Calculations on N2O3Ti3 (Cmc21, #36) with r²SCAN yield a unit cell volume (Z = 4) of 367.7 Å³.
Calculations on AgAlO2 (silver aluminum oxide) (I-42d, #122) with HSE06 yield a unit cell volume (16 atoms) of 203.9 Å³.
With PET-OMat-S (machine-learned potential), we obtain for MgS2Se2Zn3 (Pm, #6) a unit cell volume of 180.9 Å³, a number of formula units Z of 1 and a volume per atom of 22.62 Å³.
With CHGNet 0.3.0 (machine-learned potential), we obtain for half-Heusler lithium zinc nitride a unit cell volume (Z = 4) of 119.5 Å³.
With PBEsol, we obtain for BrMgSbSe2 (C2/m, #12) a unit cell volume (Z = 4) of 507.5 Å³ and a volume per atom of 25.38 Å³.
With PET-OMAD-S+D3(BJ) (machine-learned potential), we obtain for BiN2SbSr6 (Fm-3m, #225) a unit cell volume (Z = 4) of 1043 Å³ and a volume per atom of 26.06 Å³.
With r²SCAN, we obtain for full-Heusler InNi2Sc a unit cell volume (16 atoms) of 240.8 Å³.
Calculations on SbZr (Cmcm, #63) with r²SCAN yield a unit cell volume (Z = 12) of 571.2 Å³.
With vdW-DF-cx, we obtain for hexagonal diamond silicon (P63/mmc, #194) a unit cell volume of 82.40 Å³ and a number of atoms in the cell of 4.
With r2SCAN+rVV10, we obtain for AuBiCa2 (P4/mmm, #123) a unit cell volume of 106.5 Å³ and a number of atoms in the cell of 4.
With HSE06+D3, we obtain for Bi2FO4Y (R-3m, #166) a unit cell volume (hexagonal axes) of 348.7 Å³, a number of atoms in the cell of 24 and a volume per atom of 14.53 Å³.
Calculations on S3Zn (P-4m2, #115) with PBEsol yield a unit cell volume of 69.22 Å³ and a number of atoms in the cell of 4.